DFT results

[r2SCAN+rVV10] In2Bi (Cmcm): wavelength (dip in reflectance) = 630 nm, reflectance (dip in reflectance) = 73 %
[r2SCAN+SOC] NbIrSn (F-43m): valence spin splitting = 0.00 meV, conduction spin splitting = 0.00 meV
[r2SCAN] TaTi2S2Se4 (Cm) (remark: doubtful: it includes the strain energy of another functional's geometry): energy of formation = -1.26 eV/atom
[r2SCAN] CaMnCoGe2 (I-4m2): net moment = 0.46 μB/atom
[r2SCAN+U+rVV10] RbFe2AuBr8 (P-1): electron mass (at 4° from a) = 5.1 m_e, electron mass (at 4° from [1−1−1]) = 9.5 m_e
[PET-OMat-S (machine-learned potential)] CdHgSSe (P222_1): energy relative to the Pmm2 order = -0.001 meV/atom
[r2SCAN] Ba2TeF2 (I4/mmm): bulk modulus = 42 GPa
[TASK] Rb3KNa2Li2Te4 (Fmm2): calculated smallest direct gap = 4.651 eV
[HSE06] Cu2CdGeTe2S2 (Fmm2): calculated band gap = 0.77 eV
[r2SCAN+rVV10] silver(I) nitrite (AgNO2) (Imm2): percent change of axes for 1 percent of volume (a) = 0.78, percent change of axes for 1 percent of volume (b) = 0.19, percent change of axes for 1 percent of volume (c) = 0.03
[PET-OMAD-S (machine-learned potential)] ZrNbSe4 (I-4m2), -1% uniaxial strain along [001]: volume = 22.6 Å³/atom
[r2SCAN] RbKPtC2 (P3m1): mean electron mass = 0.31 m_e
[r2SCAN+rVV10] Ba8As4Br3Cl (R-3m): nearest neighbours (Ba–As) = 3.23 Å, nearest neighbours (Ba–Cl) = 3.46 Å, nearest neighbours (Ba–Br) = 3.48 Å
[r2SCAN+rVV10] K10O3Br4 (I4/mmm): energy above hull = 1 meV/atom, cohesive energy = 2.97 eV/atom, density = 2.60 g/cm³
[r2SCAN+U] NiMnAsO6 (P-31c): electrons per atom (filled shells, Ni 3d) = 8.1, band centre from the Fermi level (filled shells, Ni 3d) = -2.84 eV, electrons per atom (filled shells, Mn 3d) = 4.8, band centre from the Fermi level (filled shells, Mn 3d) = -4.16 eV, electrons per atom (filled shells, As 4s) = 0.6, band centre from the Fermi level (filled shells, As 4s) = -9.63 eV
[r2SCAN+rVV10] amorphous Si-doped La2O3 (12 cation % Si) (remark: a learned potential made the glass): density = 5.96 g/cm³